Task: estimate the r²SCAN result for GaPt₆Sr₂Ge [#12].
Answer: convex hull distance ΔE_hull 92 meV/atom, cohesive energy (E_coh) 5.20 eV/atom, total DOS at the Fermi energy 0.29 per eV per atom, bare electronic specific heat coefficient γ 6.9 mJ/(mol K²), crystal density 11.79 g/cm^3 and DFT+SOC formation energy -0.716 eV/atom

Q: What does r²SCAN give for Ga₂AuLa₅ [#140]?
A: The convex hull distance ΔE_hull is 40 meV/atom, the cohesive energy (E_coh) is 4.16 eV/atom, the total DOS at the Fermi energy is 0.92 per eV per atom, the bare electronic specific heat coefficient γ is 17.28 mJ/(mol K²), the crystal density is 7.16 g/cm^3 and the DFT+SOC formation energy is -0.574 eV/atom.